Simulation summary

Mg2CuGaTe4 (I-42m) by r2SCAN -> minimum optical phonon frequency ω$_{min}$ at the Γ point (imaginary modes negative) 54.14 cm⁻¹, direction-averaged CLTE at 300 K 7.540 ×10⁻⁶ K⁻¹, macroscopic Grüneisen parameter at 300 K 0.783, C$_{p}$(300 K) 190.72 J/(mol K), S at 298.15 K 315.60 J/(mol K)
AgZn$_{2}$GaSe$_{4}$ (silver zinc gallium selenide) (I-42m) by a learned potential, quasi-harmonic to first order, at constant pressure, without any electrons' part, on a structure that the potential relaxed and DFT didn't -> MLIP-predicted specific heat at constant pressure at 300 K 190.4 J/(mol K)
MgYAu2 (Fm-3m) by r2SCAN -> minimum optical phonon frequency ω$_{min}$ at the Γ point (imaginary modes negative) 57.95 cm⁻¹, direction-averaged CLTE at 300 K 15.55 ×10⁻⁶ K⁻¹, macroscopic Grüneisen parameter at 300 K 2.179, C$_{p}$(300 K) 101.00 J/(mol K), S at 298.15 K 184.76 J/(mol K)
CrNiRh$_{2}$ intermetallic (Pmmm) by r2SCAN -> energy above the convex hull 63 meV per atom, cohesive energy (E$_{coh}$) 4.81 eV atom⁻¹, DOS(E$_{F}$) 1.13 per eV per atom, Sommerfeld constant without mass enhancement 10.64 mJ/(mol K²), mass density 10.27 g/cm3
NbSn2S3Se3 (R3) by PBEsol+DMFT -> electronic specific heat coefficient C$_{el}$/T 4.869 mJ/(mol K²)
Hf$_{3}$MoW$_{2}$N$_{6}$ (hafnium molybdenum tungsten nitride) (R32) by PBEsol+DMFT -> electronic specific heat coefficient C$_{el}$/T 13.04 mJ/(mol K²)
rhombohedral MoS$_{2}$ by r²SCAN+rVV10 -> S$_{vib}$(50 K) 3.3 J/(mol K), S$_{vib}$(100 K) 12.9 J/(mol K), S$_{vib}$(200 K) 39.0 J/(mol K), S$_{vib}$(298 K) 62.1 J/(mol K), S$_{vib}$(600 K) 109.5 J/(mol K), S$_{vib}$(1000 K) 146.4 J/(mol K); vs observed: MoS2 (molybdenite, P63/mmc): standard entropy = 62.57 J/(mol K) (298.15 K)
YRuO$_{3}$ (yttrium ruthenium oxide) (Pnma) by PBEsol+DMFT -> electronic specific heat coefficient C$_{el}$/T 55.60 mJ/(mol K²)
CoTi$_{2}$S$_{4}$ (cobalt titanium sulfide) (C2/m), (100) facet, 5.5 Å thin film by PBEsol+DMFT -> electronic specific heat coefficient C$_{el}$/T 47.761 mJ/(mol K²)
In3Sb (Pmmm) by r²SCAN+rVV10 -> energy above the convex hull 145 meV per atom, cohesive energy (E$_{coh}$) 2.64 eV atom⁻¹, DOS(E$_{F}$) 0.38 per eV per atom, Sommerfeld constant without mass enhancement 3.64 mJ/(mol K²), mass density 7.27 g/cm3, formation energy per atom including spin-orbit coupling 0.046 eV atom⁻¹
Al$_{2}$(CN$_{2}$)$_{3}$ (R-3c) by r2SCAN -> S$_{vib}$(50 K) 3 J/(mol K), S$_{vib}$(100 K) 20 J/(mol K), S$_{vib}$(200 K) 76 J/(mol K), S$_{vib}$(298 K) 131 J/(mol K), S$_{vib}$(600 K) 265 J/(mol K), S$_{vib}$(1000 K) 385 J/(mol K)
ordered Hf$_{0.25}$Zr$_{0.75}$P (Pm-3m) by r2SCAN -> energy above the convex hull 57 meV per atom, cohesive energy (E$_{coh}$) 6.09 eV atom⁻¹, DOS(E$_{F}$) 0.45 per eV per atom, Sommerfeld constant without mass enhancement 2.10 mJ/(mol K²), mass density 6.52 g/cm3, formation energy per atom including spin-orbit coupling -1.471 eV atom⁻¹
Sr2Pd6GaSn (C2/m) by r2SCAN -> energy above the convex hull 79 meV per atom, cohesive energy (E$_{coh}$) 4.05 eV atom⁻¹, DOS(E$_{F}$) 0.33 per eV per atom, Sommerfeld constant without mass enhancement 7.8 mJ/(mol K²), mass density 7.64 g/cm3, formation energy per atom including spin-orbit coupling -0.617 eV atom⁻¹
Y$_{2}$AgSn intermetallic (P2$_{1}$/m) by r2SCAN -> energy above the convex hull 49 meV per atom, cohesive energy (E$_{coh}$) 4.21 eV atom⁻¹, DOS(E$_{F}$) 0.42 per eV per atom, Sommerfeld constant without mass enhancement 4.00 mJ/(mol K²), mass density 6.38 g/cm3, formation energy per atom including spin-orbit coupling -0.620 eV atom⁻¹
V8Zn2C3N3 (P-3m1) by r2SCAN -> energy above the convex hull 75 meV per atom, cohesive energy (E$_{coh}$) 5.60 eV atom⁻¹, DOS(E$_{F}$) 0.38 per eV per atom, Sommerfeld constant without mass enhancement 14.2 mJ/(mol K²), mass density 6.17 g/cm3
Pr$_{2}$ThS$_{5}$ (praseodymium thorium sulfide) (Pnma) by r2SCAN -> constant-volume heat capacity at 50 K 53.6 J/(mol K), constant-volume heat capacity at 100 K 118.4 J/(mol K), constant-volume heat capacity at 200 K 170.4 J/(mol K), constant-volume heat capacity at 298 K 185.6 J/(mol K), constant-volume heat capacity at 600 K 196.0 J/(mol K), constant-volume heat capacity at 1000 K 198.4 J/(mol K)